Calculated properties

In0.5625Ga0.4375As0.25Sb0.75/In0.375Al0.625As0.375Sb0.625 on AlSb(001); HSE06 + SOC; conduction band offset E_c(In₀.₃₇₅Al₀.₆₂₅As₀.₃₇₅Sb₀.₆₂₅) − E_c(In₀.₅₆₂₅Ga₀.₄₃₇₅As₀.₂₅Sb₀.₇₅): 0.567 eV; valence band offset E_v(In₀.₅₆₂₅Ga₀.₄₃₇₅As₀.₂₅Sb₀.₇₅) − E_v(In₀.₃₇₅Al₀.₆₂₅As₀.₃₇₅Sb₀.₆₂₅): 0.369 eV; calculated band gap E_g of In₀.₅₆₂₅Ga₀.₄₃₇₅As₀.₂₅Sb₀.₇₅: 0.183 eV; calculated band gap E_g of In₀.₃₇₅Al₀.₆₂₅As₀.₃₇₅Sb₀.₆₂₅: 1.119 eV
Ta₄NiP (P4/mcc, no. 124); PBEsol + SOC; plasma energy ħω_p: 2.8 eV; Fermi velocity v_F (rms): 0.24 ×10⁶ m/s; logarithmic average phonon frequency ω_log: 16 meV; ħω̄_2: 20 meV; λ⟨(ħω)²⟩: 230 meV²; phonon energy at which the cumulative electron-phonon coupling λ(ω) reaches half its total: 15 meV
K₇Au₅Sb₄O₁₆ (P2, no. 3), constrained to the K₇Ag₅Sb₄O₁₆ lattice; PBEsol; average electron effective mass: 0.63 m_0
delta-strontium metasilicate; r2SCAN; lattice thermal conductivity along the most conductive direction at room temperature (BTE, r2SCAN): 3.14 W/(m K)
perovskite calcium stannate, vanadium dopant on a tin site, growth conditions giving the lowest defect formation energy; r²SCAN with HSE06 band edges; formation energy at the VBM for charge state +2: -1.84 eV; formation energy at the VBM for charge state +1: -2.15 eV; formation energy at the VBM for charge state 0: 0.62 eV; formation energy at the VBM for charge state -1: 4.26 eV
EuNpO₃ (Pnma, no. 62); r²SCAN+U; magnitude of the spin contribution to the europium magnetic moment in the presence of SOC: 6.59 μB; magnitude of the spin contribution to the neptunium magnetic moment in the presence of SOC: 2.59 μB; total spin magnetic moment with spin-orbit coupling: 9.84 μB per formula unit
NbN0.5S0.5 (P-6m2), random alloy; r2SCAN; energy of mixing: 211.1 meV atom⁻¹; ΔH_mix/[x(1 − x)]: 1.688 eV per shared site; theoretical density: 7.24 g/cm^3; relative volume of mixing ΔV_mix/V_Vegard: 1.5 %
Ba₅Dy₈Zn₄O₂₁ (I4/m, no. 87); r2SCAN; occupation n_2p per O atom: 5.1; DOS-weighted average of E − E_VBM over occupied O 2p states: -1.90 eV
TiTaAgAl (Pmmm, no. 47), constrained to the TiTaRuAl lattice; HSE06; mean density of states in a window of roughly ±0.2 eV centred on E_F: 0.710 states/eV per atom; average Fermi velocity: 5.111 10⁵ m/s
RbSrPO₄ (rubidium strontium phosphate) (Pnma, no. 62); HSE06; calculated band gap E_g: 7.0 eV
Cs2V2TeSSe4 (P1); rev-vdW-DF2; calculated band gap E_g: 0.0 eV
ordered Mg₀.₂₅Cd₀.₇₅F₂ (Immm, no. 71); HSE06 (remark: doubtful: it includes the strain energy of another functional's geometry); mixing energy relative to MgF₂ and CdF₂ in the P42/mnm structure: 20.40 meV atom⁻¹
SrReO₂N (Pmma, no. 51); HSE06; calculated E_g (with SOC): 0.00 eV
melt-quenched amorphous C₄₀H₃₈Si₂₂ (1.772 g/cm3); r²SCAN+rVV10 (remark: a learned potential made the glass); Young's modulus (Y): 90.199 GPa; mean bond length: 1.842 Å; formation energy per atom (E_form): 0.038 eV/atom; pressure: -2.080 GPa
CsK₂InCl₆ (R3, no. 146), under biaxial strain of +2% in the (0001) plane; PBEsol; frequency of the lowest Γ-point optical mode (negative values denote imaginary frequencies): 40.48 cm⁻¹; average ε_∞: 2.551; zero-frequency electronic refractive index (directional average): 1.597; birefringence Δn (n_e − n_o): -0.010
Sr4As (Pm-3m); SevenNet-0 (machine-learned potential); frequency of the lowest Γ-point optical mode (negative values denote imaginary frequencies): 45.84 cm⁻¹